TiWN2 (P-6m2) | GGA-PBEsol | cell volume V (4 atoms): 44.72 Å³
C<sub>12</sub>H<sub>18</sub>Cd<sub>2</sub>Cl<sub>4</sub>N<sub>6</sub>Se<sub>2</sub> (P-1) | rVV10 | conventional cell volume: 537.5 Å³ | number of atoms in the cell: 44
Pd7Fe (Fm-3m) | GGA-PBEsol | unit cell volume (32 atoms): 458.1 Å³
MoOBr4 (P1) | vdW-DF3-opt2 | unit cell volume (Z = 1): 152.8 Å³
C<sub>6</sub>O<sub>2</sub>Cl<sub>6</sub> (P-1) | r²SCAN+D4 | volume of the unit cell (Z = 1): 261.0 Å³
AlGa<sub>2</sub>BP<sub>4</sub> (R3m) | r²SCAN+SOC | volume of the conventional unit cell (hexagonal axes): 436.6 Å³ | number of formula units Z: 3
CaBa (Pm-3m) | r²SCAN+rVV10 | unit-cell volume: 106.9 Å³ | number of formula units Z: 1 | volume per atom: 53.43 Å³
Nb<sub>2</sub>S<sub>5</sub> (Pnma) | GGA-PBEsol | cell volume V: 665.1 Å³ | number of formula units Z: 4 | volume per atom: 23.75 Å³
AlFeSr<sub>2</sub>O<sub>5</sub> (Ima2) | PBE+U | unit cell volume: 486.0 Å³ | number of formula units Z: 4 | volume per atom: 13.50 Å³
RuTa<sub>5</sub> (Cmmm) | PET-OMat-S (machine-learned potential) | cell volume V (12 atoms): 208.8 Å³
Rh<sub>2</sub>Ni<sub>5</sub>Cr (Pbam) | r²SCAN | volume of the unit cell (16 atoms): 187.8 Å³
Tl<sub>2</sub>SnB<sub>2</sub>O<sub>6</sub> (R-3m) | r²SCAN+rVV10 | volume of the conventional unit cell (hexagonal axes, 33 atoms): 454.1 Å³